Calculated properties

Within r2SCAN, harmonic, at constant volume, trigonal CuPdTe<sub>2</sub> (space group P-3m1, No. 164) is found to have a r²SCAN-calculated harmonic lattice heat capacity C<sub>v</sub> at 298 K of 97.6 J/(mol K).